{"compound": "Al5Pt3Ca", "space_group": "Cmcm, No. 63", "method": "DFT-r2SCAN", "Fermi-level density of states g(E_F) in the presence of SOC [per eV per atom]": 0.35, "E_coh with spin-orbit coupling [eV per atom]": 4.88}
{"compound": "PtZr2Ti", "space_group": "Ama2, No. 40", "method": "DFT-PBEsol", "V/N [Å^3/atom]": 18.2}
{"compound": "C11H11NO5Zn", "space_group": "P-1, No. 2", "method": "DFT-HSE06", "computed electronic band gap [eV]": 4.45}
{"compound": "ScNaRb2Sb2", "space_group": "Ibam, No. 72", "method": "r²SCAN+rVV10", "bulk modulus divided by modulus of rigidity": 2.02, "v_l [km/s]": 3.12, "sound velocity v_T (shear mode) [km/s]": 1.70, "average acoustic velocity [km/s]": 1.90, "T_Debye [K]": 171, "glass limit of κ_lat [W m-1 K-1]": 0.33}
{"compound": "BaCeC2O6F(0001) surface", "space_group": "R-3m, No. 166", "system": "top layer half a layer of Ba, then F", "method": "r²SCAN+U", "surface energy per unit area [J m-2]": 0.69}
{"compound": "TiZnF6", "space_group": "R-3, No. 148", "system": "O substituting for F (O_F), at the chemical potential limit most favorable to the defect", "method": "r²SCAN with HSE06 band edges", "E_f(q = +1, E_F = E_VBM) [eV]": 0.17, "E_f(q = 0, E_F = E_VBM) [eV]": 1.99, "E_f(q = -1, E_F = E_VBM) [eV]": 5.24}
{"compound": "Ag5Ta", "space_group": "C2/m, No. 12", "method": "r²SCAN+rVV10", "V/N [Å^3/atom]": 16.9}
{"compound": "TaZr14Hf", "space_group": "Amm2, No. 38", "method": "DFT-r2SCAN", "average Bader volume of Hf [Å^3]": 24.1, "average Bader volume of Zr [Å^3]": 22.3, "average Bader volume of Ta [Å^3]": 31.6}
{"compound": "WCa2O5", "space_group": "C2, No. 5", "system": "positive charge carriers (holes)", "method": "HSE06+SOC", "S at carrier concentration 1e+18 cm⁻³ and T = 600 K [uV/K]": 774, "S at carrier concentration 1e+19 cm⁻³ and T = 600 K [uV/K]": 575, "S at carrier concentration 1e+20 cm⁻³ and T = 600 K [uV/K]": 378, "S at carrier concentration 1e+21 cm⁻³ and T = 600 K [uV/K]": 190}
{"compound": "Li2NpSnCl8", "space_group": "P-1", "method": "r²SCAN+U", "magnetisation μ_0M [T]": 0.10}
{"compound": "AlNiS2", "space_group": "I212121, No. 24", "method": "DFT-r2SCAN", "bandgap pressure coefficient α_P [meV/GPa]": -16.8, "computed band-gap deformation potential dE_g/d ln V [eV]": 1.53, "computed hydrostatic deformation potential of the lowest direct gap (dE/d ln V) [eV]": 0.00, "logarithmic volume derivative of the magnetic moment": 0.27, "bulk modulus of elasticity [GPa]": 90.9}
{"compound": "InLa2SbO7", "space_group": "Imma, No. 74", "system": "T = 600 K", "method": "DFT-r2SCAN", "phonon frequency below which 50% of the heat is carried for a grain size of 100 nm [1/cm]": 69, "phonon frequency below which 90% of the heat is carried for a grain size of 100 nm [1/cm]": 261}